Simulation summary

r²SCAN+rVV10 predicts that lithium zinc iodide (Li2ZnI4) (space group Pnma) has a cell volume of 868.6 Å³, a number of atoms in the cell of 28 and a volume per atom of 31.02 Å³.